Mn₃Pt₄Cu (No. 47) by r2SCAN → formation energy relative to the convex hull 0.0 meV/atom, cohesion energy 5.17 eV per atom, density of states at the Fermi level 0.23 per eV per atom, band-structure Sommerfeld coefficient γ_band 4.40 mJ/(mol K²), theoretical density 14.54 g/cm³, E_form (SOC) -0.612 eV per atom
EuNiGe₃ (No. 107) by r2SCAN → formation energy relative to the convex hull 0.0 meV/atom, cohesion energy 4.23 eV per atom, density of states at the Fermi level 0.42 per eV per atom, band-structure Sommerfeld coefficient γ_band 4.95 mJ/(mol K²), theoretical density 7.75 g/cm³
BiFe₂ScO₆ (No. 146) by r2SCAN+U → phonon contribution to the entropy (T = 50 K) 14 J/(mol K), phonon contribution to the entropy (T = 100 K) 49 J/(mol K), phonon contribution to the entropy (T = 200 K) 132 J/(mol K), phonon contribution to the entropy (T = 298 K) 204 J/(mol K), phonon contribution to the entropy (T = 600 K) 359 J/(mol K), phonon contribution to the entropy (T = 1000 K) 481 J/(mol K)
NiSiP₂ (No. 160) by PBEsol+DMFT → electronic specific-heat coefficient γ 4.292 mJ/(mol K²)
DyAgPb (No. 186) by r2SCAN (remark: 4f levels left out) → formation energy relative to the convex hull 0.0 meV/atom, density of states at the Fermi level 0.13 per eV per atom, band-structure Sommerfeld coefficient γ_band 0.90 mJ/(mol K²), theoretical density 10.75 g/cm³, E_form (SOC) -0.521 eV per atom
VCr2Si (Ama2) by r2SCAN → formation energy relative to the convex hull 23 meV/atom, cohesion energy 4.40 eV per atom, density of states at the Fermi level 0.56 per eV per atom, band-structure Sommerfeld coefficient γ_band 5.28 mJ/(mol K²), theoretical density 6.46 g/cm³
NbNi₈Pt₃ (No. 156) by r2SCAN → formation energy relative to the convex hull 81 meV/atom, cohesion energy 5.22 eV per atom, density of states at the Fermi level 0.81 per eV per atom, band-structure Sommerfeld coefficient γ_band 22.9 mJ/(mol K²), theoretical density 13.08 g/cm³, E_form (SOC) -0.163 eV per atom
Pd₂Si (No. 62) by r2SCAN → constant-volume heat capacity at 50 K 20.4 J/(mol K), constant-volume heat capacity at 100 K 43.5 J/(mol K), constant-volume heat capacity at 200 K 62.7 J/(mol K), constant-volume heat capacity at 298 K 68.7 J/(mol K), constant-volume heat capacity at 600 K 73.2 J/(mol K), constant-volume heat capacity at 1000 K 74.1 J/(mol K)